Computed values

- Ti-Ir-Al compound Ti4IrAl [C2/m, #12]: DFT (r2SCAN) optical reflectivity R at 450 nm 51 %, optical reflectivity R at 550 nm 59 %, optical reflectivity R at 633 nm 59 %, optical reflectivity R at 650 nm 58 %
- palladium arsenide PdAs2 [C2/c, #15], at 300 K: DFT (r2SCAN) frequency below which phonons contribute 50% of κ_L 51 1/cm, frequency below which phonons contribute 90% of κ_L 133 1/cm